1. CaPt5 (space group P6/mmm): DFT-PBEsol cell volume 106.9 Å³, number of formula units Z 1
2. Mn2Co2Ga3 (space group I4/mmm): DFT-r2SCAN cell volume 179.2 Å³, number of formula units Z 2, volume per atom 12.80 Å³